Simulation summary

## phenacite-type Ge₃N₄, mobile holes (h⁺)
HSE06 + spin-orbit coupling results
Seebeck coefficient at 900 K (doping 1e+18 per cm³): 801 μV/K
Seebeck coefficient at 900 K (doping 1e+19 per cm³): 602 μV/K
Seebeck coefficient at 900 K (doping 1e+20 per cm³): 404 μV/K
Seebeck coefficient at 900 K (doping 1e+21 per cm³): 204 μV/K

## K₄GeO₄ (P1̄, no. 2), electrons as charge carriers
HSE06 + spin-orbit coupling results
Seebeck coefficient at 900 K (doping 1e+18 per cm³): -536 μV/K
Seebeck coefficient at 900 K (doping 1e+19 per cm³): -340 μV/K
Seebeck coefficient at 900 K (doping 1e+20 per cm³): -158 μV/K

## Ba₂BiVO₆ (Cmc2₁, no. 36), electrons as charge carriers
HSE06 + spin-orbit coupling results
Seebeck coefficient at 900 K (doping 1e+18 per cm³): -678 μV/K
Seebeck coefficient at 900 K (doping 1e+19 per cm³): -480 μV/K
Seebeck coefficient at 900 K (doping 1e+20 per cm³): -281 μV/K
Seebeck coefficient at 900 K (doping 1e+21 per cm³): -77 μV/K

## half-Heusler TiIrSb, electrons as charge carriers
r2SCAN + spin-orbit coupling results
remark: The undoped crystal's own electrons and holes change the coefficient by 10 μV/K or more up to 10¹⁹ per cm³ at 900 K, and the second set's often at heavier doping and lower temperature too. Those values hang on the gap, and on giving electrons and holes the same relaxation time. HSE06 gives these bands a gap of 1.59 eV
Seebeck coefficient at 900 K (doping 1e+18 per cm³): -354 μV/K
Seebeck coefficient at 900 K (doping 1e+19 per cm³): -541 μV/K
Seebeck coefficient at 900 K (doping 1e+20 per cm³): -358 μV/K
Seebeck coefficient at 900 K (doping 1e+21 per cm³): -192 μV/K

## Mg₂ZnMoO₆ (R3, no. 146), mobile holes (h⁺)
HSE06 + spin-orbit coupling results
Seebeck coefficient at 900 K (doping 1e+18 per cm³): 800 μV/K
Seebeck coefficient at 900 K (doping 1e+19 per cm³): 602 μV/K
Seebeck coefficient at 900 K (doping 1e+20 per cm³): 404 μV/K
Seebeck coefficient at 900 K (doping 1e+21 per cm³): 207 μV/K

## ZnIn₂TeS₃ (P1, no. 1), electrons as charge carriers
r2SCAN + spin-orbit coupling results
Seebeck coefficient at 900 K (doping 1e+18 per cm³): -440 μV/K
Seebeck coefficient at 900 K (doping 1e+19 per cm³): -249 μV/K
Seebeck coefficient at 900 K (doping 1e+20 per cm³): -106 μV/K

## Li₄SeO₅ (C2/c, no. 15), electrons as charge carriers
r2SCAN + spin-orbit coupling results
Seebeck coefficient at 900 K (doping 1e+18 per cm³): -606 μV/K
Seebeck coefficient at 900 K (doping 1e+19 per cm³): -408 μV/K
Seebeck coefficient at 900 K (doping 1e+20 per cm³): -218 μV/K
Seebeck coefficient at 900 K (doping 1e+21 per cm³): -71 μV/K

## orthorhombic SrSnO3 (Pnma), holes
HSE06 + spin-orbit coupling results
Seebeck coefficient at 900 K (doping 1e+18 per cm³): 822 μV/K
Seebeck coefficient at 900 K (doping 1e+19 per cm³): 623 μV/K
Seebeck coefficient at 900 K (doping 1e+20 per cm³): 426 μV/K
Seebeck coefficient at 900 K (doping 1e+21 per cm³): 232 μV/K

## CdZnTe₂ (R3m, no. 160), electrons as charge carriers
HSE06 + spin-orbit coupling results
Seebeck coefficient at 900 K (doping 1e+18 per cm³): -367 μV/K
Seebeck coefficient at 900 K (doping 1e+19 per cm³): -184 μV/K
Seebeck coefficient at 900 K (doping 1e+20 per cm³): -73 μV/K

## BeCN2 (I-42d), electrons
r2SCAN + spin-orbit coupling results
Seebeck coefficient at 900 K (doping 1e+18 per cm³): -712 μV/K
Seebeck coefficient at 900 K (doping 1e+19 per cm³): -514 μV/K
Seebeck coefficient at 900 K (doping 1e+20 per cm³): -320 μV/K
Seebeck coefficient at 900 K (doping 1e+21 per cm³): -148 μV/K

## orthorhombic CaTa₂O₆, electrons as charge carriers
r2SCAN + spin-orbit coupling results
Seebeck coefficient at 900 K (doping 1e+18 per cm³): -753 μV/K
Seebeck coefficient at 900 K (doping 1e+19 per cm³): -555 μV/K
Seebeck coefficient at 900 K (doping 1e+20 per cm³): -358 μV/K
Seebeck coefficient at 900 K (doping 1e+21 per cm³): -172 μV/K

## beta′-MoO3 (P21/c), holes
HSE06 + spin-orbit coupling results
Seebeck coefficient at 900 K (doping 1e+18 per cm³): 812 μV/K
Seebeck coefficient at 900 K (doping 1e+19 per cm³): 613 μV/K
Seebeck coefficient at 900 K (doping 1e+20 per cm³): 415 μV/K
Seebeck coefficient at 900 K (doping 1e+21 per cm³): 218 μV/K

## NdPt₃B (P4mm, no. 99), mobile holes (h⁺)
HSE06 hybrid DFT results
Seebeck coefficient at 900 K (doping 1e+18 per cm³): 1 μV/K
Seebeck coefficient at 900 K (doping 1e+19 per cm³): 1 μV/K
Seebeck coefficient at 900 K (doping 1e+20 per cm³): 2 μV/K
Seebeck coefficient at 900 K (doping 1e+21 per cm³): 7 μV/K

## Y₂Pt₂O₇ (Fd3̄m, no. 227), mobile holes (h⁺)
HSE06 + spin-orbit coupling results
remark: The holes are so heavy that they may hop rather than move in bands, which the calculation assumes
Seebeck coefficient at 900 K (doping 1e+18 per cm³): 858 μV/K
Seebeck coefficient at 900 K (doping 1e+19 per cm³): 660 μV/K
Seebeck coefficient at 900 K (doping 1e+20 per cm³): 461 μV/K
Seebeck coefficient at 900 K (doping 1e+21 per cm³): 261 μV/K

## LiTaO₃ (P2₁3, no. 198), electrons as charge carriers
HSE06 + spin-orbit coupling results
Seebeck coefficient at 900 K (doping 1e+18 per cm³): -827 μV/K
Seebeck coefficient at 900 K (doping 1e+19 per cm³): -628 μV/K
Seebeck coefficient at 900 K (doping 1e+20 per cm³): -430 μV/K
Seebeck coefficient at 900 K (doping 1e+21 per cm³): -235 μV/K

## Ba2CdB6O12 (R-3), holes
r2SCAN + spin-orbit coupling results
Seebeck coefficient at 900 K (doping 1e+18 per cm³): 811 μV/K
Seebeck coefficient at 900 K (doping 1e+19 per cm³): 613 μV/K
Seebeck coefficient at 900 K (doping 1e+20 per cm³): 414 μV/K
Seebeck coefficient at 900 K (doping 1e+21 per cm³): 215 μV/K

## PdSeO₃ (C2/m, no. 12), mobile holes (h⁺)
r2SCAN + spin-orbit coupling results
remark: The undoped crystal's own electrons and holes change the coefficient by 10 μV/K or more up to 10¹⁸ per cm³ at 600 K and up to 10¹⁹ at 900 K, and the second set's often at heavier doping and lower temperature too. Those values, of which some even have their sign reversed, hang on the gap, and on giving electrons and holes the same relaxation time. r2SCAN usually makes a gap too narrow. HSE06 gives these bands a gap of 2.18 eV
Seebeck coefficient at 900 K (doping 1e+18 per cm³): -98 μV/K
Seebeck coefficient at 900 K (doping 1e+19 per cm³): 230 μV/K
Seebeck coefficient at 900 K (doping 1e+20 per cm³): 368 μV/K
Seebeck coefficient at 900 K (doping 1e+21 per cm³): 181 μV/K

## Be₂SnSiP₄ (I4̄, no. 82), electrons as charge carriers
r2SCAN + spin-orbit coupling results
Seebeck coefficient at 900 K (doping 1e+18 per cm³): -574 μV/K
Seebeck coefficient at 900 K (doping 1e+19 per cm³): -383 μV/K
Seebeck coefficient at 900 K (doping 1e+20 per cm³): -218 μV/K
Seebeck coefficient at 900 K (doping 1e+21 per cm³): -115 μV/K

## ZnAl₂Te₃Se (P1, no. 1), electrons as charge carriers
r2SCAN + spin-orbit coupling results
Seebeck coefficient at 900 K (doping 1e+18 per cm³): -553 μV/K
Seebeck coefficient at 900 K (doping 1e+19 per cm³): -360 μV/K
Seebeck coefficient at 900 K (doping 1e+20 per cm³): -202 μV/K
Seebeck coefficient at 900 K (doping 1e+21 per cm³): -103 μV/K

## Zn₂SiTe₄ (I4̄2m, no. 121), electrons as charge carriers
r2SCAN + spin-orbit coupling results
Seebeck coefficient at 900 K (doping 1e+18 per cm³): -606 μV/K
Seebeck coefficient at 900 K (doping 1e+19 per cm³): -411 μV/K
Seebeck coefficient at 900 K (doping 1e+20 per cm³): -230 μV/K
Seebeck coefficient at 900 K (doping 1e+21 per cm³): -112 μV/K

## Tl₂Pt₂O₇ (Fd3̄m, no. 227), electrons as charge carriers
r2SCAN + spin-orbit coupling results
remark: The undoped crystal's own electrons and holes change the coefficient by 10 μV/K or more up to 10¹⁸ per cm³ at 900 K, and the second set's often at heavier doping and lower temperature too. Those values hang on the gap, and on giving electrons and holes the same relaxation time. r2SCAN usually makes a gap too narrow. HSE06 gives these bands a gap of 1.70 eV
Seebeck coefficient at 900 K (doping 1e+18 per cm³): -470 μV/K
Seebeck coefficient at 900 K (doping 1e+19 per cm³): -355 μV/K
Seebeck coefficient at 900 K (doping 1e+20 per cm³): -174 μV/K

## Ag2CdSnS4 (I-42m), electrons
HSE06 + spin-orbit coupling results
Seebeck coefficient at 900 K (doping 1e+18 per cm³): -418 μV/K
Seebeck coefficient at 900 K (doping 1e+19 per cm³): -228 μV/K
Seebeck coefficient at 900 K (doping 1e+20 per cm³): -85 μV/K

## CaIrO3-type NaMgF₃, electrons as charge carriers
r2SCAN + spin-orbit coupling results
Seebeck coefficient at 900 K (doping 1e+18 per cm³): -558 μV/K
Seebeck coefficient at 900 K (doping 1e+19 per cm³): -361 μV/K
Seebeck coefficient at 900 K (doping 1e+20 per cm³): -175 μV/K

## high-temperature monoclinic BiPO₄, electrons as charge carriers
r2SCAN + spin-orbit coupling results
Seebeck coefficient at 900 K (doping 1e+18 per cm³): -800 μV/K
Seebeck coefficient at 900 K (doping 1e+19 per cm³): -601 μV/K
Seebeck coefficient at 900 K (doping 1e+20 per cm³): -403 μV/K
Seebeck coefficient at 900 K (doping 1e+21 per cm³): -205 μV/K

## HfTi₂Ni₄As₄ (Pm, no. 6), electrons as charge carriers
r2SCAN + spin-orbit coupling results
remark: The undoped crystal's own electrons and holes change the coefficient by 10 μV/K or more up to 10²¹ per cm³ at 300 K, up to 10²¹ at 600 K and up to 10²¹ at 900 K, and the second set's often at heavier doping and lower temperature too. Those values hang on the overlap, and on giving electrons and holes the same relaxation time. r2SCAN can close a real gap. HSE06 gives these bands no gap
Seebeck coefficient at 900 K (doping 1e+18 per cm³): -1 μV/K
Seebeck coefficient at 900 K (doping 1e+19 per cm³): -1 μV/K
Seebeck coefficient at 900 K (doping 1e+20 per cm³): -3 μV/K
Seebeck coefficient at 900 K (doping 1e+21 per cm³): -22 μV/K

## BaCuGaF₆ (C2, no. 5), mobile holes (h⁺)
HSE06 + spin-orbit coupling results
remark: The holes are so heavy that they may hop rather than move in bands, which the calculation assumes
Seebeck coefficient at 900 K (doping 1e+18 per cm³): 813 μV/K
Seebeck coefficient at 900 K (doping 1e+19 per cm³): 615 μV/K
Seebeck coefficient at 900 K (doping 1e+20 per cm³): 416 μV/K
Seebeck coefficient at 900 K (doping 1e+21 per cm³): 212 μV/K

## NiAs-type MgTe (P63/mmc), electrons
r2SCAN + spin-orbit coupling results
Seebeck coefficient at 900 K (doping 1e+18 per cm³): -540 μV/K
Seebeck coefficient at 900 K (doping 1e+19 per cm³): -345 μV/K
Seebeck coefficient at 900 K (doping 1e+20 per cm³): -161 μV/K

## ScCl3 (R-3), holes
r2SCAN + spin-orbit coupling results
Seebeck coefficient at 900 K (doping 1e+18 per cm³): 791 μV/K
Seebeck coefficient at 900 K (doping 1e+19 per cm³): 593 μV/K
Seebeck coefficient at 900 K (doping 1e+20 per cm³): 396 μV/K
Seebeck coefficient at 900 K (doping 1e+21 per cm³): 209 μV/K

## Ag₂GaBO₄ (I4̄, no. 82), electrons as charge carriers
HSE06 + spin-orbit coupling results
Seebeck coefficient at 900 K (doping 1e+18 per cm³): -501 μV/K
Seebeck coefficient at 900 K (doping 1e+19 per cm³): -305 μV/K
Seebeck coefficient at 900 K (doping 1e+20 per cm³): -131 μV/K

## HgCd₂Se₃ (Cc, no. 9), electrons as charge carriers
r2SCAN + spin-orbit coupling results
remark: The undoped crystal's own electrons and holes change the coefficient by 10 μV/K or more up to 10¹⁸ per cm³ at 900 K, and the second set's often at heavier doping and lower temperature too. Those values hang on the gap, and on giving electrons and holes the same relaxation time. r2SCAN usually makes a gap too narrow. HSE06 gives these bands a gap of 0.81 eV
Seebeck coefficient at 900 K (doping 1e+18 per cm³): -184 μV/K
Seebeck coefficient at 900 K (doping 1e+19 per cm³): -132 μV/K

## Ca₅ZnO₆ (C2/m, no. 12), electrons as charge carriers
HSE06 + spin-orbit coupling results
Seebeck coefficient at 900 K (doping 1e+18 per cm³): -524 μV/K
Seebeck coefficient at 900 K (doping 1e+19 per cm³): -328 μV/K
Seebeck coefficient at 900 K (doping 1e+20 per cm³): -150 μV/K

## Ti2FeNiSb2 (R3m), electrons
r2SCAN + spin-orbit coupling results
remark: The undoped crystal's own electrons and holes change the coefficient by 10 μV/K or more up to 10¹⁹ per cm³ at 900 K, and the second set's often at heavier doping and lower temperature too. Those values hang on the gap, and on giving electrons and holes the same relaxation time. HSE06 gives these bands a gap of 1.50 eV
Seebeck coefficient at 900 K (doping 1e+18 per cm³): -16 μV/K
Seebeck coefficient at 900 K (doping 1e+19 per cm³): -588 μV/K
Seebeck coefficient at 900 K (doping 1e+20 per cm³): -466 μV/K
Seebeck coefficient at 900 K (doping 1e+21 per cm³): -269 μV/K